[HSE06] barium disilicate (C2/c, No. 15), P on the Si site, site 8f at 0.07 0.11 0.77: (-1/+1) transition level above the valence band = 5.08 eV, (-1/+1) transition level below the conduction band = 1.49 eV
[DD-RSH-CAM] IrF3 (R-3c), O on F's site: (-1/0) acceptor level above the valence band = 3.64 eV, (-1/0) acceptor level below the conduction band = 1.30 eV
[HSE06] 2H-tungsten(IV) selenide (P63/mmc, No. 194), H interstitial complexed with a W vacancy: (0/+1) donor level above the valence band = 0.03 eV, (0/+1) donor level below the conduction band = 1.42 eV, (-1/0) acceptor level above the valence band = 0.37 eV, (-1/0) acceptor level below the conduction band = 1.08 eV, (-2/-1) double acceptor level above the valence band = 0.97 eV, (-2/-1) double acceptor level below the conduction band = 0.48 eV
[DD-RSH-CAM] Mg2HgCdSe4 (I-42m, No. 121), In on the Cd site: (0/+1) donor level above the valence band = 2.56 eV, (0/+1) donor level below the conduction band = 0.02 eV
[DD-RSH-CAM] rhodium(III) fluoride (R-3c, No. 167), F vacancy: (0/+1) donor level above the valence band = 2.20 eV, (0/+1) donor level below the conduction band = 2.81 eV, (-1/0) acceptor level above the valence band = 3.66 eV, (-1/0) acceptor level below the conduction band = 1.36 eV
[HSE06] Ag3NbSe2S2 (Cmm2), F on Se's site: (0/+1) donor level above the valence band = 1.24 eV, (0/+1) donor level below the conduction band = 1.04 eV, (-1/0) acceptor level above the valence band = 2.00 eV, (-1/0) acceptor level below the conduction band = 0.28 eV
[HSE06] HfO2 (Pca21), Si on Hf's site next to Si on Hf's site: (0/+1) donor level above the valence band = 1.10 eV, (0/+1) donor level below the conduction band = 4.98 eV, (-2/0) transition level above the valence band = 4.53 eV, (-2/0) transition level below the conduction band = 1.55 eV
[DD-RSH-CAM] scheelite-type potassium tetraoxotechnetate(VII), H interstitial: (0/+1) donor level above the valence band = 4.29 eV, (0/+1) donor level below the conduction band = 2.83 eV
[r²SCAN with HSE06 band edges] BaW2TeO9 (P21, No. 4), H interstitial: (0/+1) donor level above the valence band = 3.40 eV, (0/+1) donor level below the conduction band = 1.21 eV, (-1/0) acceptor level above the valence band = 3.72 eV, (-1/0) acceptor level below the conduction band = 0.89 eV
[HSE06] Ba3Lu4O9 (R32, No. 155), O vacancy (remark: further charges may be stable; The perfect crystal gains by a distortion that a defect or a carrier set off in another calculation, so it is probably unstable at 0 K, and these numbers are for the undistorted form; From another starting structure this defect rearranged the whole cell, so a lower form exists, its energies are upper limits, and its levels may be wrong): (+1/+2) double donor level above the valence band = 2.95 eV, (+1/+2) double donor level below the conduction band = 1.75 eV, (0/+1) donor level above the valence band = 3.88 eV, (0/+1) donor level below the conduction band = 0.82 eV
[HSE06] ErMoO4F (P21/c, No. 14), F antisite on the O site, site 4e at 0.31 0.22 0.29 (remark: 4f levels left out): (0/+1) donor level above the valence band = 3.77 eV, (0/+1) donor level below the conduction band = 1.47 eV
[r²SCAN+rVV10 with HSE06 band edges] ordered CdSe0.5S0.5 (P-4m2, No. 115), Se vacancy (remark: further charges may be stable): (0/+2) transition level above the valence band = 0.91 eV, (0/+2) transition level below the conduction band = 0.85 eV